crystal; space group; theory; result
MnSb3; Pnma; r2SCAN; "mean net atomic charge of Mn from Bader analysis 0.66 e; mean net atomic charge of Sb from Bader analysis -0.22 e"
FeSr2O4; P21/c; r²SCAN+U; "mean net atomic charge of Sr from Bader analysis 1.62 e; mean net atomic charge of Fe from Bader analysis 1.75 e; mean net atomic charge of O from Bader analysis -1.25 e"
Sn4Ir2Sc5; Pbam; r2SCAN; "mean net atomic charge of Sc from Bader analysis 1.46 e; mean net atomic charge of Ir from Bader analysis -1.91 e; mean net atomic charge of Sn from Bader analysis -0.87 e"
Mg4IrPtSn2; P-6m2; r2SCAN; "mean net atomic charge of Mg from Bader analysis 1.55 e; mean net atomic charge of Ir from Bader analysis -3.22 e; mean net atomic charge of Pt from Bader analysis -2.77 e; mean net atomic charge of Sn from Bader analysis -0.11 e"
AlGaMg; P-6m2; r2SCAN; "mean net atomic charge of Mg from Bader analysis 1.55 e; mean net atomic charge of Ga from Bader analysis -1.60 e; mean net atomic charge of Al from Bader analysis 0.05 e"
Ti4CuZn5; P4/mmm; r2SCAN; "mean net atomic charge of Ti from Bader analysis 1.00 e; mean net atomic charge of Cu from Bader analysis -0.20 e; mean net atomic charge of Zn from Bader analysis -0.76 e"
C7H3NF2; P-1; r²SCAN+rVV10; "mean net atomic charge of C from Bader analysis 0.32 e; mean net atomic charge of H from Bader analysis 0.12 e; mean net atomic charge of N from Bader analysis -1.25 e; mean net atomic charge of F from Bader analysis -0.69 e"
Co3Fe5; Im-3m; r2SCAN; "mean net atomic charge of Fe from Bader analysis 0.16 e; mean net atomic charge of Co from Bader analysis -0.26 e"
Tl3KRb2F6; C2/m; r2SCAN; "mean net atomic charge of Rb from Bader analysis 0.88 e; mean net atomic charge of K from Bader analysis 0.88 e; mean net atomic charge of Tl from Bader analysis 0.82 e; mean net atomic charge of F from Bader analysis -0.85 e"
MgNa6Br6Cl2; Fm-3m; r²SCAN+rVV10; "mean net atomic charge of Na from Bader analysis 0.87 e; mean net atomic charge of Mg from Bader analysis 1.72 e; mean net atomic charge of Br from Bader analysis -0.86 e; mean net atomic charge of Cl from Bader analysis -0.89 e"
GaZn6Mg; Pmm2; r2SCAN; "mean net atomic charge of Mg from Bader analysis 1.56 e; mean net atomic charge of Zn from Bader analysis -0.25 e; mean net atomic charge of Ga from Bader analysis -0.03 e"
CuNbZr; P4/nmm; r2SCAN; "mean net atomic charge of Zr from Bader analysis 1.09 e; mean net atomic charge of Nb from Bader analysis -0.36 e; mean net atomic charge of Cu from Bader analysis -0.74 e"
MnZrB4; Pbam; r2SCAN; "mean net atomic charge of Zr from Bader analysis 1.84 e; mean net atomic charge of Mn from Bader analysis 0.65 e; mean net atomic charge of B from Bader analysis -0.62 e"
LaZnGa2; Pnma; r2SCAN; "mean net atomic charge of La from Bader analysis 1.45 e; mean net atomic charge of Zn from Bader analysis -0.23 e; mean net atomic charge of Ga from Bader analysis -0.61 e"
AlWFe2; Fm-3m; r2SCAN; "mean net atomic charge of Fe from Bader analysis -0.84 e; mean net atomic charge of W from Bader analysis -0.04 e; mean net atomic charge of Al from Bader analysis 1.72 e"
Bi2Zr2Ba; I4/mmm; r²SCAN+rVV10; "mean net atomic charge of Ba from Bader analysis 1.28 e; mean net atomic charge of Zr from Bader analysis 0.89 e; mean net atomic charge of Bi from Bader analysis -1.53 e"
RhGa5; I4/mcm; r2SCAN; "mean net atomic charge of Rh from Bader analysis -1.02 e; mean net atomic charge of Ga from Bader analysis 0.20 e"
Ag2SrSiSe2S2; C2; r2SCAN; "mean net atomic charge of Ag from Bader analysis 0.35 e; mean net atomic charge of Sr from Bader analysis 1.59 e; mean net atomic charge of Si from Bader analysis 2.48 e; mean net atomic charge of Se from Bader analysis -1.10 e; mean net atomic charge of S from Bader analysis -1.28 e"
Bi2Na8Se; Immm; r²SCAN+rVV10; "mean net atomic charge of Na from Bader analysis 0.78 e; mean net atomic charge of Bi from Bader analysis -2.26 e; mean net atomic charge of Se from Bader analysis -1.74 e"
double perovskite WZnBa2O6; -; r2SCAN; "mean net atomic charge of Ba from Bader analysis 1.61 e; mean net atomic charge of Zn from Bader analysis 1.40 e; mean net atomic charge of W from Bader analysis 3.08 e; mean net atomic charge of O from Bader analysis -1.28 e"
Zn2Hf2C; R-3m; r2SCAN; "mean net atomic charge of Hf from Bader analysis 1.54 e; mean net atomic charge of Zn from Bader analysis -0.44 e; mean net atomic charge of C from Bader analysis -2.21 e"
ZnCr2TiO6; R3; r²SCAN+U; "mean net atomic charge of Zn from Bader analysis 1.38 e; mean net atomic charge of Cr from Bader analysis 1.88 e; mean net atomic charge of Ti from Bader analysis 2.35 e; mean net atomic charge of O from Bader analysis -1.25 e"
CaLaMnFeO6; Pc; r²SCAN+U; "mean net atomic charge of Ca from Bader analysis 1.61 e; mean net atomic charge of La from Bader analysis 2.16 e; mean net atomic charge of Mn from Bader analysis 1.99 e; mean net atomic charge of Fe from Bader analysis 1.93 e; mean net atomic charge of O from Bader analysis -1.28 e"
Fe5HoP3; Pnma; r2SCAN; "mean net atomic charge of Ho from Bader analysis 1.60 e; mean net atomic charge of Fe from Bader analysis 0.41 e; mean net atomic charge of P from Bader analysis -1.22 e"